DFT results

At the r2SCAN+U level, Mg6Ti2O9 (C2/m) shows a unit cell volume of 334.6 Å³, a number of atoms in the cell of 34 and a volume per atom of 9.840 Å³.

At the hybrid DFT (HSE06) level, zinc-blende Ge0.5Si0.5 shows a unit cell volume (8 atoms) of 171.0 Å³ and a volume per atom of 21.38 Å³.

According to DFT (r2SCAN), ZrCoZn (Cmcm) has a unit cell volume of 181.9 Å³ and a number of atoms in the cell of 12.

At the SCAN+rVV10 level, Rb4HClBr2 (P2/m) shows a unit cell volume of 286.7 Å³ and a number of formula units Z of 1.

At the optB86b-vdW level, Hf4CN3 (C2/m) shows a unit cell volume (Z = 2) of 188.0 Å³.

At the r2SCAN+rVV10 level, AlMg4LiK6Sb2As4 (C222) shows a unit cell volume of 987.8 Å³ and a number of formula units Z of 2.

At the PET-MAD-S 1.6 (machine-learned potential) level, Na2ScPSe2S2 (P2/m) shows a unit cell volume (Z = 1) of 168.8 Å³.

According to PET-MAD-S 1.6 (machine-learned potential), Al4InN2As3 (I-4m2) has a unit cell volume of 355.8 Å³, a number of formula units Z of 2 and a volume per atom of 17.79 Å³.

According to DFT (r2SCAN), ZnFe3 (P42/mcm) has a unit cell volume (Z = 4) of 194.2 Å³.

According to mBEEF, SrCaWO5 (P1) has a unit cell volume of 133.3 Å³, a number of formula units Z of 1 and a volume per atom of 16.66 Å³.

According to DFT (LDA), Cu3AuCa4 (Pmm2) has a unit cell volume (8 atoms) of 176.3 Å³.

According to PET-OMat-S (machine-learned potential), Au2ZnSiS2Te2 (C2) has a unit cell volume (Z = 2) of 435.8 Å³ and a volume per atom of 27.24 Å³.